ZnGeO2 [C2/m] by optB88-vdW → conventional cell volume 199.1 Å³, number of atoms in the cell 16, volume per atom 12.45 Å³